Simulation summary

Cu4RbBr7 (Pmn21); r²SCAN+rVV10; enthalpy of formation -0.7 eV atom⁻¹
PrRh2Si2 (I4/mmm); DFT-r2SCAN; enthalpy of formation -1.1 eV atom⁻¹
platinum diphosphide (Pnnm); DFT-r2SCAN; enthalpy of formation -0.8 eV atom⁻¹
ordered Mg0.5Cd0.5Se (Cm); r²SCAN+D3(BJ)-ATM (remark: doubtful: it includes the strain energy of another functional's geometry); enthalpy of formation -1.1 eV atom⁻¹
Ag3MnCr8S16 (R3m); DFT-r2SCAN; enthalpy of formation -0.9 eV atom⁻¹
FePrSb3 (Pbcm); DFT-r2SCAN; enthalpy of formation -0.5 eV atom⁻¹
CdGa2GeAs4 (Pmn21); r²SCAN+rVV10; enthalpy of formation -0.3 eV atom⁻¹
Co3YO6 (C2/m); DFT-r2SCAN; enthalpy of formation -2.0 eV atom⁻¹
Al2B3N3As2 (R3m); DFT (LDA) (remark: doubtful: it includes the strain energy of another functional's geometry); enthalpy of formation -0.6 eV atom⁻¹
SnLaAg (P63/mmc); DFT-r2SCAN; enthalpy of formation -0.7 eV atom⁻¹
CuKS (Pnma); r²SCAN+rVV10; enthalpy of formation -0.8 eV atom⁻¹
SnFrBr3 (Pm-3m); r²SCAN+rVV10; enthalpy of formation -1.3 eV atom⁻¹